DFT-r2SCAN run on Pb₄ZnCuO₆ in C2/m, no. 12 finished: unit cell volume = 373.2 Å³, number of atoms in the cell = 24, volume per atom = 15.55 Å³
DFT-HSE06 run on LaScO₃ in Imma, no. 74 finished: volume of the conventional unit cell (Z = 4) = 264.9 Å³, volume per atom = 13.24 Å³
MEAM (force field) run on Fe3Co2 in I4/mmm finished: unit cell volume = 116.6 Å³, number of atoms in the cell = 10
DFT-r2SCAN run on ZrCuSiAs-type LaZnAsO in P4/nmm finished: unit cell volume (8 atoms) = 152.4 Å³
HSE06+D3 run on ordered Hf₀.₂Zr₀.₈Se₂ in C2/m, no. 12 finished: unit cell volume (30 atoms) = 776.0 Å³
r²SCAN+rVV10 run on ordered Rb₀.₅Li₀.₅CeSe₂ in Cmcm, no. 63 finished: volume of the unit cell = 936.0 Å³, number of atoms in the cell = 32
DFT (LDA) run on MgLi₂In in Fm3̄m, no. 225 finished: unit cell volume = 276.6 Å³, number of formula units Z = 4
WC run on ZrInZn₂ in I4̄m2, no. 119 finished: unit cell volume (8 atoms) = 145.8 Å³, volume per atom = 18.22 Å³
r²SCAN+rVV10 run on Co3PdTe8 in C2/m finished: conventional cell volume (Z = 2) = 554.4 Å³
HSEsol run on MgMnTeO₆ in P312, no. 149 (remark: not the ground state) finished: cell volume V = 94.38 Å³, number of formula units Z = 1
PBE+D3(BJ) run on δ-GaSe in P6₃mc, no. 186 finished: volume of the conventional unit cell = 393.8 Å³, number of formula units Z = 8
DFT-r2SCAN run on Si₃CGe₂ in Cm, no. 8 finished: unit cell volume (24 atoms) = 410.8 Å³
r²SCAN+U run on CaMgCrO4F in C2/c finished: unit cell volume = 389.4 Å³, number of formula units Z = 4
DFT-PBEsol run on LaLiCdAs₂ in P3m1, no. 156 finished: unit cell volume = 116.3 Å³, number of formula units Z = 1, volume per atom = 23.27 Å³
SevenNet-l3i5 (machine-learned potential) run on AuZn in R3̄m, no. 166 finished: volume of the conventional unit cell (hexagonal axes, Z = 3) = 97.65 Å³
DFT-r2SCAN run on Ru2VSb in Fm-3m finished: unit-cell volume (16 atoms) = 241.3 Å³
DFT-r2SCAN run on KV₂O₅ in P2₁/c, no. 14 finished: volume of the unit cell = 520.0 Å³, number of formula units Z = 4
MACE-MPA-0 (machine-learned potential) run on HfZr₃O in Pm3̄m, no. 221 finished: volume of the unit cell (5 atoms) = 93.85 Å³
rev-vdW-DF2 run on Ti in Pm3̄n, no. 223 finished: unit cell volume = 135.7 Å³, number of atoms in the cell = 8
DFT-PBEsol run on GaB₅P₃As₃ in P3m1, no. 156 finished: conventional cell volume = 165.0 Å³, number of formula units Z = 1
BEEF-vdW run on AgCuZn4 in C2/m (remark: doubtful: it relaxed to a cell whose proportions differ from the given one's by over 8%) finished: unit cell volume = 181.9 Å³, number of formula units Z = 2
r²SCAN+rVV10 run on SnPb3Te4 in Pm-3m finished: cell volume = 268.6 Å³, number of atoms in the cell = 8
DFT-r2SCAN run on Ba2Ti2Te5 in I4/mmm finished: unit cell volume = 587.0 Å³, number of atoms in the cell = 18, volume per atom = 32.61 Å³
DFT-r2SCAN run on Co₅Ni in P6̄2m, no. 189 finished: unit cell volume (6 atoms) = 63.60 Å³